Computed values

According to HSE06+D3, SO3I2Cl in P-1 has a cell volume of 325.6 Å³ and a number of atoms in the cell of 14. According to r2SCAN, intermetallic Sc₄Pd₂CuIn in R3̄m has a unit-cell volume (hexagonal axes, Z = 3) of 449.7 Å³. According to r2SCAN, intermetallic Sr₂Pb in P6₃/mmc has a cell volume V of 223.1 Å³, a number of atoms in the cell of 6 and a volume per atom of 37.18 Å³. According to PBE, simple cubic germanium has a unit-cell volume (1 atom) of 19.92 Å³ and a volume per atom of 19.92 Å³.